DFT results

Compound; Theory; log10 of the Shockley–Read–Hall lifetime [s]
Ca in a 250 nm Ga18In18N36 layer doped at 1 × 10¹⁸ cm⁻³; HSE06 multiphonon and radiative capture in SRH statistics; -8.60